Simulation summary

We ran r2SCAN on hexagonal La2BeAlGeSi (P6_3mc) and found that its magnetic moment is 0.0 μB per atom.
When monoclinic AgPd7S8 (P2/m) is calculated with r2SCAN, the formation energy is -0.4 eV per atom.
When Mg2Ag5In (Pbam) is calculated with r2SCAN, the electrons per atom (filled shells, Ag 4d) is 9.9, the band centre from the Fermi level (filled shells, Ag 4d) is -5.26 eV, the electrons per atom (filled shells, In 5s) is 1.5, the band centre from the Fermi level (filled shells, In 5s) is -6.06 eV, the electrons per atom (filled shells, In 5p) is 3.1 and the band centre from the Fermi level (filled shells, In 5p) is -3.17 eV.
When rhombohedral Li2ReCl6 (R-3) is calculated with r2SCAN+rVV10, the hole mass (in the ab plane) is 3.9 m_e and the hole mass (along c) is 4.8 m_e.
When tetragonal YCu2B2C (I4/mmm) is calculated with r2SCAN, the mean interband ε2 from 800 to 2500 nm is 16.
When RbSrScF6 (Imma) is calculated with r2SCAN shifted to the HSE06 gap, the onset of direct absorption at 1 per μm is 8.52 eV, the calculated onset above band gap is 0.19 eV, the onset of direct absorption at 10 per μm is 9.24 eV, the direct absorption at 589 nm is 0.00 per μm and the efficiency of an ideal solar cell 0.5 μm thick by direct absorption is 0.0 %.
When tetragonal TiCo4Ga3 (I4/mmm) is calculated with r2SCAN, the states at the Fermi level is 0.28 per eV per atom.
When TaRuFeZn (F-43m) is calculated with HISS (remark: doubtful: the result may have an error that comes from the set-up or the analysis), the lowest optical phonon at the zone centre (negative if imaginary) is -191.3 cm⁻¹.
When NaSbF6 (Fm-3m) is calculated with r2SCAN, the bulk modulus is 26 GPa.
When monoclinic Mg3Au8 (C2/m) is calculated with r2SCAN, the elastic constant (C46) is -1.8 GPa.
We ran r2SCAN on cubic Y4NiAl (F-43m) and found that its interband ε2 (0.5 eV) is 64, its interband ε2 (0.75 eV) is 40, its interband ε2 (1 eV) is 35, its interband ε2 (1.25 eV) is 26, its interband ε2 (1.5 eV) is 23 and its interband ε2 (2 eV) is 20.
When La2PdAu4Ga3 (P-4m2) is calculated with r2SCAN, the mean Bader charge (La) is 1.68 e, the mean Bader charge (Pd) is -0.40 e, the mean Bader charge (Au) is -0.99 e and the mean Bader charge (Ga) is 0.33 e.
We ran r2SCAN on orthorhombic Nb11W (Immm) and found that its elastic constant (C11) is 211 GPa, its elastic constant (C12) is 192 GPa, its elastic constant (C13) is 147 GPa, its elastic constant (C22) is 223 GPa, its elastic constant (C23) is 135 GPa and its elastic constant (C33) is 264 GPa.
When PtCoNi (P3m1) is calculated with r2SCAN, the bulk modulus is 229 GPa.
When Rb3AuBr6 (Immm) is calculated with r2SCAN+rVV10, the electrons per atom (filled shells, Rb 4p) is 6.0, the band centre from the valence band top (filled shells, Rb 4p) is -9.34 eV, the electrons per atom (filled shells, Au 5d) is 9.2, the band centre from the valence band top (filled shells, Au 5d) is -4.36 eV, the electrons per atom (filled shells, Br 4p) is 5.5 and the band centre from the valence band top (filled shells, Br 4p) is -1.49 eV.
When Rb2NaInAs2 (Ibam) is calculated with r2SCAN+rVV10, the mean Bader charge (Rb) is 0.73 e, the mean Bader charge (Na) is 0.79 e, the mean Bader charge (In) is 0.64 e and the mean Bader charge (As) is -1.45 e.
When a vacant barium site in orthorhombic BaNdGaO4 (P2_12_12_1) is calculated with r2SCAN with HSE06 band edges (remark: further charges may be stable), the unpaired electrons (charge +2) is 0.00, the unpaired electrons (charge 0) is 0.00, the unpaired electrons (charge -1) is 1 and the unpaired electrons (charge -2) is 0.00.
We ran r2SCAN+rVV10 shifted to the HSE06 gap on triclinic C4H5ON2Br (P-1) and found that its refractive index at long wavelengths is 1.74, its electronic permittivity is 3.01, its refractive index at 589 nm is 1.77, its birefringence at long wavelengths is 0.335, its birefringence at 589 nm is 0.365 and its Abbe number is 34.
When the (10-10) surface of CrFe3Sb4 (P-3m1) (6.8 Å film) is calculated with HSEsol (remark: doubtful: it includes the strain energy of another functional's geometry), the surface energy is 0.7 J/m².
We ran r2SCAN+U on monoclinic CaNiSi2O6 (C2/c) and found that its largest spin moment within a sphere is 1.73 μB.
We ran r2SCAN+U on the double perovskite Ba2NiMoO6 (1 1 1) surface (remark: may be polar) and found that its surface energy is 1.6 J/m².
We ran PBEsol on monoclinic Ba2LuGaAu2Te6 (C2/m) (remark: without LO-TO splitting) and found that its highest zone-center phonon is 160 cm⁻¹.
When monoclinic Sc6P3TeS2 (C2/m) is calculated with r2SCAN, the colour CIELAB (L*) is 60, the colour CIELAB (a*) is 0.00, the colour CIELAB (b*) is -5 and the colour CIELAB (C*) is 5.
We ran r2SCAN+rVV10 on a TbMg(100)/AgInO2(01-12) junction (remark: this method failed a lab check: work of separation) and found that its work of separation is 4.76 J/m².
We ran r2SCAN on trigonal La6MnSn2S14 (P3) (at 300 K) and found that its frequency below which heat is carried (50%) is 33 cm-1 and its frequency below which heat is carried (90%) is 62 cm-1.
When Zn migration by the interstitial mechanism in AlN (P63mc) (wurtzite, charge 0) is calculated with HSE06, the migration barrier (within the (0 0 1) plane) is 0.41 eV.
We ran r2SCAN+rVV10 on Ge31Sb14Se55 glass (remark: a learned potential made the glass) and found that its density is 4.882 g/cm³, its Young's modulus is 25.1 GPa, its mean coordination is 2.79, its mean bond length is 2.513 Å and its formation energy is -0.153 eV/atom.
We ran r2SCAN on trigonal ThTe2 (P-3m1) and found that its calculated band gap is 1.9 eV.
We ran r2SCAN+rVV10 on monoclinic Cs3Ba2PaTe6 (C2/m) and found that its energy above hull is 0.0 meV/atom, its cohesive energy is 3.95 eV/atom, its density is 5.14 g/cm³ and its formation energy with spin-orbit coupling is -1.565 eV/atom.
We ran r2SCAN on tetragonal NiRh2Al3 (P4/mmm) and found that its unscreened plasma energy of free electrons is 4.98 eV, its least unscreened plasma energy over polarisations is 4.47 eV, its lowest plasmon is 20.13 eV, its plasmonic quality −ε1/ε2 at 633 nm is 0.18, its sunlight absorbed by an opaque piece is 43 % and its daylight through a 10 nm film is 36 %.
When Y2Zn12Ga5 (R-3m) is calculated with r2SCAN, the states at the Fermi level per eV per atom of its element (Y 4d) is 0.51, the states at the Fermi level per eV per atom of its element (Zn 3d) is 0.009, the states at the Fermi level per eV per atom of its element (Ga 4s) is 0.092 and the states at the Fermi level per eV per atom of its element (Ga 4p) is 0.18.
When hexagonal La3Pd5 (P-62m) is calculated with r2SCAN, the absorption of a small sphere in water (400 to 700 nm) is 15 μm²/μm³ and the absorption of a small sphere in water (700 to 1350 nm) is 7.8 μm²/μm³.